Task: estimate the PET-OMat-S (machine-learned potential) result for hexagonal NbMnC [P-62m].
Answer: unit-cell volume (Z = 3) 95.53 Å³

Task: estimate the r2SCAN result for cubic Co4HfGa3 [Im-3m].
Answer: unit cell volume (16 atoms) 201.6 Å³